{"compound": "MnPd₅ intermetallic", "space_group": "Cmmm, No. 65", "method": "r²SCAN", "remark": "the magnetic order is undecided", "total spin moment per formula unit [μB]": 5.53}
{"compound": "ZnLi₂GeO₄", "space_group": "Pc, No. 7", "method": "r2SCANh", "net magnetic moment [μB per formula unit]": 0.00}